DFT results

Calculations on Y2Pd3Al9 [C2/c] with r2SCAN yield a distance to the convex hull of 15 meV per atom, an E_coh per atom of 4.50 eV atom⁻¹, a DOS at E_F of 0.44 per eV per atom, a bare Sommerfeld coefficient of 14.4 mJ/(mol K²) and a mass per unit volume of 5.17 g/cm³.
Calculations on Ir3Rh3V2 [Pm, No. 6] with r2SCAN yield a distance to the convex hull of 0.0 meV per atom, an E_coh per atom of 6.38 eV atom⁻¹, a DOS at E_F of 0.44 per eV per atom, a bare Sommerfeld coefficient of 8.24 mJ/(mol K²), a mass per unit volume of 15.08 g/cm³ and an energy of formation including the spin-orbit interaction of -0.497 eV atom⁻¹.
With r2SCAN, we obtain for Ti4Nb2C3P3 [C2/c] a distance to the convex hull of 0.0 meV per atom, an E_coh per atom of 6.47 eV atom⁻¹, a DOS at E_F of 0.31 per eV per atom, a bare Sommerfeld coefficient of 8.9 mJ/(mol K²) and a mass per unit volume of 5.42 g/cm³.
Calculations on Au10ZnIn6 [C2/m] with r2SCAN yield a distance to the convex hull of 71 meV per atom, an E_coh per atom of 3.11 eV atom⁻¹, a DOS at E_F of 0.29 per eV per atom, a bare Sommerfeld coefficient of 11.6 mJ/(mol K²), a mass per unit volume of 13.09 g/cm³ and an energy of formation including the spin-orbit interaction of -0.160 eV atom⁻¹.
Calculations on GeLa2Si [Amm2, No. 38] with r2SCAN yield a distance to the convex hull of 25 meV per atom, an E_coh per atom of 4.96 eV atom⁻¹, a DOS at E_F of 0.50 per eV per atom, a bare Sommerfeld coefficient of 4.72 mJ/(mol K²) and a mass per unit volume of 5.94 g/cm³.
With r2SCAN, we obtain for Ir2MgSc4Zn [R-3m, No. 166] a distance to the convex hull of 27 meV per atom, an E_coh per atom of 4.89 eV atom⁻¹, a DOS at E_F of 0.60 per eV per atom, a bare Sommerfeld coefficient of 11.36 mJ/(mol K²), a mass per unit volume of 7.57 g/cm³ and an energy of formation including the spin-orbit interaction of -0.695 eV atom⁻¹.
Calculations on Al2Bi5O12 [C2/m, No. 12] with r2SCAN yield a distance to the convex hull of 76 meV per atom, an E_coh per atom of 4.44 eV atom⁻¹, a DOS at E_F of 0.30 per eV per atom, a bare Sommerfeld coefficient of 13.7 mJ/(mol K²), a mass per unit volume of 8.57 g/cm³ and an energy of formation including the spin-orbit interaction of -1.539 eV atom⁻¹.
With r2SCAN, we obtain for InRhSn2 [Cmcm, No. 63] a distance to the convex hull of 127 meV per atom, an E_coh per atom of 3.84 eV atom⁻¹, a DOS at E_F of 0.36 per eV per atom, a bare Sommerfeld coefficient of 3.44 mJ/(mol K²), a mass per unit volume of 8.78 g/cm³ and an energy of formation including the spin-orbit interaction of -0.247 eV atom⁻¹.
Calculations on InMg3Se4 [P-43m, No. 215] with r2SCAN+rVV10 yield a distance to the convex hull of 148 meV per atom, an E_coh per atom of 3.48 eV atom⁻¹, a DOS at E_F of 0.29 per eV per atom, a bare Sommerfeld coefficient of 5.52 mJ/(mol K²) and a mass per unit volume of 3.75 g/cm³.
Calculations on KNiUTe3 [Cmcm] with r2SCAN+rVV10 yield a distance to the convex hull of 35 meV per atom, an E_coh per atom of 4.10 eV atom⁻¹, a DOS at E_F of 0.31 per eV per atom, a bare Sommerfeld coefficient of 4.32 mJ/(mol K²), a mass per unit volume of 6.44 g/cm³ and an energy of formation including the spin-orbit interaction of -0.873 eV atom⁻¹.
With r2SCAN+rVV10, we obtain for Ba2CeMg2Bi4 [C2/m] a distance to the convex hull of 10 meV per atom, an E_coh per atom of 3.44 eV atom⁻¹, a DOS at E_F of 0.17 per eV per atom, a bare Sommerfeld coefficient of 3.69 mJ/(mol K²), a mass per unit volume of 6.92 g/cm³ and an energy of formation including the spin-orbit interaction of -0.916 eV atom⁻¹.
Calculations on CeNNiP [P4/nmm, No. 129] with r2SCAN yield a distance to the convex hull of 0.0 meV per atom, an E_coh per atom of 5.50 eV atom⁻¹, a DOS at E_F of 0.45 per eV per atom, a bare Sommerfeld coefficient of 4.20 mJ/(mol K²) and a mass per unit volume of 7.22 g/cm³.
Calculations on Er7Ni2Te2 [Imm2, No. 44] with r2SCAN yield a distance to the convex hull of 0.0 meV per atom, a DOS at E_F of 0.68 per eV per atom, a bare Sommerfeld coefficient of 17.5 mJ/(mol K²), a mass per unit volume of 9.19 g/cm³, a M_tot (excl. 4f) of 0.43 μB per formula unit and an energy of formation including the spin-orbit interaction of -0.754 eV atom⁻¹.
Calculations on PdRhSbSnSr [P4/nmm, No. 129] with r2SCAN yield a distance to the convex hull of 19 meV per atom, an E_coh per atom of 4.21 eV atom⁻¹, a DOS at E_F of 0.65 per eV per atom, a bare Sommerfeld coefficient of 7.65 mJ/(mol K²), a mass per unit volume of 7.87 g/cm³ and an energy of formation including the spin-orbit interaction of -0.779 eV atom⁻¹.
With r2SCAN, we obtain for Mg6RhAg5 [Immm] a distance to the convex hull of 10 meV per atom, an E_coh per atom of 2.76 eV atom⁻¹, a DOS at E_F of 0.31 per eV per atom, a bare Sommerfeld coefficient of 8.8 mJ/(mol K²) and a mass per unit volume of 6.26 g/cm³.
Calculations on PrCm5N6 [C2/m, No. 12] with r2SCAN (remark: 4f levels left out) yield a distance to the convex hull of 7 meV per atom, a DOS at E_F of 0.10 per eV per atom, a bare Sommerfeld coefficient of 0.28 ×10⁻⁴ k_B/K per atom, a mass per unit volume of 12.43 g/cm³ and a M_tot (excl. 4f) of 34.94 μB per formula unit.
Calculations on MnNiRuSi [F-43m, No. 216] with r2SCAN yield a distance to the convex hull of 71 meV per atom, an E_coh per atom of 5.18 eV atom⁻¹, a DOS at E_F of 0.31 per eV per atom, a bare Sommerfeld coefficient of 2.88 mJ/(mol K²) and a mass per unit volume of 8.21 g/cm³.
Calculations on SrNi2Al3 [Cmcm] with r2SCAN yield a distance to the convex hull of 15 meV per atom, an E_coh per atom of 4.17 eV atom⁻¹, a DOS at E_F of 0.44 per eV per atom, a bare Sommerfeld coefficient of 6.18 mJ/(mol K²) and a mass per unit volume of 4.58 g/cm³.
With r2SCAN, we obtain for LaAgIn6 [P4/mmm] a distance to the convex hull of 43 meV per atom, an E_coh per atom of 2.93 eV atom⁻¹, a DOS at E_F of 0.28 per eV per atom, a bare Sommerfeld coefficient of 5.20 mJ/(mol K²) and a mass per unit volume of 7.37 g/cm³.
Calculations on As3Pt4Sr2 [I-4m2, No. 119] with r2SCAN yield a distance to the convex hull of 24 meV per atom, an E_coh per atom of 4.79 eV atom⁻¹, a DOS at E_F of 0.54 per eV per atom, a bare Sommerfeld coefficient of 11.34 mJ/(mol K²), a mass per unit volume of 10.53 g/cm³ and an energy of formation including the spin-orbit interaction of -0.870 eV atom⁻¹.
With r2SCAN+rVV10, we obtain for Br8CsK2Zr [P2/m, No. 10] a distance to the convex hull of 118 meV per atom, an E_coh per atom of 3.33 eV atom⁻¹, a DOS at E_F of 0.05 per eV per atom, a bare Sommerfeld coefficient of 1.4 mJ/(mol K²) and a mass per unit volume of 3.39 g/cm³.
With r2SCAN, we obtain for CrAu14In [Amm2] a distance to the convex hull of 26 meV per atom, an E_coh per atom of 3.40 eV atom⁻¹, a DOS at E_F of 0.30 per eV per atom, a bare Sommerfeld coefficient of 11.2 mJ/(mol K²), a mass per unit volume of 17.18 g/cm³ and an energy of formation including the spin-orbit interaction of -0.035 eV atom⁻¹.
Calculations on La2Au5Al3 [Ibam] with r2SCAN yield a distance to the convex hull of 43 meV per atom, an E_coh per atom of 4.34 eV atom⁻¹, a DOS at E_F of 0.55 per eV per atom, a bare Sommerfeld coefficient of 12.9 mJ/(mol K²), a mass per unit volume of 10.53 g/cm³ and an energy of formation including the spin-orbit interaction of -0.797 eV atom⁻¹.
With r2SCAN, we obtain for AuBa2Ge3Mg4 [P-4m2, No. 115] a distance to the convex hull of 38 meV per atom, an E_coh per atom of 3.15 eV atom⁻¹, a DOS at E_F of 0.23 per eV per atom, a bare Sommerfeld coefficient of 5.5 mJ/(mol K²), a mass per unit volume of 5.24 g/cm³ and an energy of formation including the spin-orbit interaction of -0.554 eV atom⁻¹.